Computed values

formula	space group	system	theory	remark	result
MgAl2GeN4	Pmn21	temperature: 300, bands: hse06, doping: 19	Boltzmann transport at a constant relaxation time (r2SCAN's bands fitted to HSE06's, with spin-orbit coupling)	-	thermoelectric power from the band structure alone for 10¹⁹ electrons/cm³ at room temperature -153 μV K⁻¹; conductivity effective mass m*<sub>c</sub> for 10¹⁹ cm⁻³ n-type doping at room temperature 0.30 m_e; Fermi surface complexity factor at an electron concentration of 10¹⁹ cm⁻³ and 300 K 1.0; peak thermoelectric power factor (PF) for electrons at room temperature with a constant relaxation time of 10 fs 2.2 μW/(cm K²); best-axis power factor S²σ at optimal electron doping at room temperature for a relaxation time of 10 fs 2.2 μW/(cm K²); peak σS² along the most favorable axis relative to σS² along the least favorable axis at equal n-type doping (300 K) 1.0
K<sub>2</sub>SrPaS<sub>4</sub>	P2/m, monoclinic	-	r2SCAN+rVV10	-	net magnetic moment μ 0.12 μB per atom
pyrochlore Ca<sub>2</sub>Ru<sub>2</sub>O<sub>7</sub>	-	neutral Vac<sub>Ru</sub> center, Ru-rich conditions	r2SCAN	-	unrelaxed formation energy E<sub>f</sub> 9.79 eV; change in total magnetic moment 2 Bohr magnetons
amorphous Si40Y32B28 oxide	-	-	r2SCAN with HSE06's shift	a learned potential made the glass	calculated Tauc bandgap E<sub>g</sub> 6.496 eV; refractive index (633 nm) 1.667
WPt<sub>5</sub>	P-62m, hexagonal	-	PBEsol	-	min. optical phonon freq. at Γ (imag. as negative) 79.98 1/cm
SrIr<sub>2</sub>Sb<sub>2</sub>	P4/nmm, tetragonal	-	r2SCAN	-	density of states at the Fermi level with spin-orbit coupling 0.45 per eV per atom
β-trisilicon tetranitride	-	O<sub>i</sub>–Vac<sub>Si</sub> pair	HSE06	the host may rearrange around v_Si–O_i(-5); v_Si–O_i(-5) may not be converged; the host may rearrange around v_Si–O_i(-6); v_Si–O_i(-6) may not be converged; v_Si–O_i can rearrange into a lower defect	(5-/6-) CTL above the VBM 4.25 eV; (5-/6-) CTL below the CBM 1.52 eV
Pr3IrO7	Cmcm	-	PBEsol+U	has imaginary modes; without LO-TO splitting	maximum zone-center phonon frequency (no LO-TO splitting) 683 1/cm
FrTbO<sub>2</sub>	P6<sub>3</sub>/mmc, hexagonal	-	HSE06	4f levels left out	calculated direct gap E<sub>g</sub>^dir 4.22 eV; calculated SOC-corrected band gap 3.87 eV; calculated direct band gap with SOC 4.14 eV
Li<sub>4</sub>ZnN<sub>2</sub>	R-3m, rhombohedral	-	B1WC	-	calculated E<sub>gap</sub> 2.12 eV
Ti<sub>5</sub>Cu	Cmmm, orthorhombic	-	r2SCAN+rVV10	-	formation energy 0.04 eV per atom
Nb2PdSe4S2	C2/m	-	r2SCAN+rVV10	-	electric field gradient (EFG) V<sub>zz</sub> at niobium nuclei 5.01 ×10²¹ V/m²; η of the EFG at Nb 0.67; Nb quadrupolar coupling constant C<sub>Q</sub> (absolute value) 38.8 MHz; Nb NQR frequency ν<sub>NQR</sub> (highest line) 6.22 MHz; electric field gradient (EFG) V<sub>zz</sub> at sulfur nuclei 6.04 ×10²¹ V/m²; η of the EFG at S 0.04
MgZn<sub>3</sub>S<sub>3</sub>Se	P3m1, trigonal	at the lattice parameters of CdZn<sub>3</sub>S<sub>3</sub>Se	WC	-	calculated E<sub>gap</sub> 1.42 eV
LiCa2YSe4	P2/m	-	HSE06	-	calculated E<sub>gap</sub> 2.11 eV
NbNiAuZn	P4mm, tetragonal	-	r2SCAN	-	shear modulus μ 49.7 GPa; tensile modulus 136 GPa; Poisson's ratio (μ) 0.37; volumetric mass density 11.7 g/cc; bulk modulus B 170 GPa; universal elastic anisotropy (A<sub>U</sub>) 2.0
PtIn2Se5	C2/m	-	r2SCAN+rVV10	-	volumetric mass density 6.81 g/cc; energy above the lowest-energy combination of other phases 39 meV atom⁻¹; E<sub>coh</sub> 3.66 eV per atom